BiMnInO₆ (P-31c), at 300 K by r2SCAN+U -> frequency below which phonons contribute 50% of κL in 100 nm grains 80 1/cm, frequency below which phonons contribute 90% of κL in 100 nm grains 234 1/cm
cubic RbCdF3 (Pm-3m) by r²SCAN -> Frohlich constant for electrons 5.12, stabilisation energy of the electron polaron 168 meV, polaron mass for electrons 1.9 m_e, hole Fröhlich parameter αh 9.90, averaged LO-phonon energy ELO 30 meV
Sr₂SnAgN (P4/mmm) by r²SCAN -> ΔHf -0.33 eV atom⁻¹
LiCaNb2O6F (I-4m2) by r2SCAN shifted to the HSE06 gap -> long-wavelength index of refraction 1.94, clamped-ion dielectric permittivity ε(∞) 3.78, index of refraction at 589 nm 1.99, Δn (long-wavelength limit) 0.003, 589 nm birefringence 0.019, νd 29
Nd(HCO2)(SO4)·H2O (P41), (101) surface by r2SCAN+rVV10 -> γ_surf 0.64 J m-2
Sr₂ZnO₃ (Pnma), Li-on-Sr substitution, site 4c at 0.22 0.25 0.95 by r2SCAN with HSE06 band edges (remark: further charges may be stable) -> E_ZPL (electron capture, initial charge 0) 3.35 eV, relaxation energy for electron capture in charge state 0 0.82 eV, avg. phonon energy (e⁻ capture at q = 0) 50 meV, lower bound on the electron–phonon coupling strength (Huang–Rhys S) for electron capture at defect charge 0 16.5, classical barrier for electron capture by multiphonon emission at a center of charge 0 1.97 eV, luminescence band maximum for radiative capture of an electron by the defect with charge 0 2.54 eV
ScAgSn (Amm2) by GGA-PBEsol -> theoretical band gap 0.00 eV
Ag₈In₇ZrTe₈Se₈(021) slab (C2) by r2SCAN+rVV10 -> γ_surf 0.37 J m-2
Ba₂YCu₅S₆ (C2/m), at 300 K by r²SCAN -> median mean free path of heat carriers 24 nm, median vg of heat-carrying phonons 2.3 km/s, κ-weighted median phonon relaxation time 9.7 ps
AlB2-type ZrB₂, +0.5% biaxial strain in the (10-10) plane by r²SCAN -> wavenumber of the lowest-lying optical phonon at the Brillouin zone centre (negative if imaginary) 445.3 1/cm
BaAg₂InSn (Imm2) by r²SCAN -> plasma frequency 4.09 eV, √⟨v_F²⟩ 6.03 ×10⁵ m/s, λ × ρ0 21.9 ×10⁻¹⁶ Ω m², ωp,min 3.46 eV, largest principal value of ωp 4.46 eV, product of bulk resistivity and mean free path (ρ0λ) along the optimal axis 20.6 ×10⁻¹⁶ Ω m²
SrVF₇ (P2₁/m) by r²SCAN -> elastic stiffness C46 -2.5 GPa
MgTi2Ir3 (P-3m1) by r²SCAN -> ΔHf -0.85 eV atom⁻¹
C₆H₈N₂O (P2₁/c) by r2SCAN+rVV10 -> hole effective mass at 5° from the a axis 2.1 m_e, mh* (5° from c*) 12 m_e, m*h,b 37 m_e
α-S (Fddd) by HSE -> theoretical direct band gap 3.18 eV, theoretical E_gap with SO coupling 3.00 eV [expt.: band gap 2.65 eV (direct)]
Rb2Mg3PaF12 (R-3m) by r²SCAN -> size of the spin moment per protactinium atom with spin-orbit interaction included 0.76 μB, total spin mag. moment incl. SO coupling 0.92 μB per formula unit